{"formula": "Ba2IrCu", "sg": "R3m, No. 160", "xc": "HSE06", "lowest q = 0 optical phonon frequency ν_opt (minus sign if imaginary) [1/cm]": 56.06}
{"formula": "tetradymite Bi2Te2S", "case": "-2% uniaxial strain along [11-20]", "xc": "r²SCAN+rVV10", "lowest q = 0 optical phonon frequency ν_opt (minus sign if imaginary) [1/cm]": 35.98}
{"formula": "Nb5Ag", "sg": "Cmmm, No. 65", "case": "on the lattice of Nb5Cu", "xc": "MACE-MPA-0 (machine-learned potential)", "lowest q = 0 optical phonon frequency ν_opt (minus sign if imaginary) [1/cm]": 82.91}
{"formula": "pyrochlore Lu2Ti2O7", "sg": "Fd-3m, No. 227", "case": "+1% uniaxial strain along [001]", "xc": "PBEsol", "lowest q = 0 optical phonon frequency ν_opt (minus sign if imaginary) [1/cm]": -39.95, "mean clamped-ion dielectric constant": 6.095, "zero-frequency electronic refractive index (directional average)": 2.469, "ne − no": 0.011}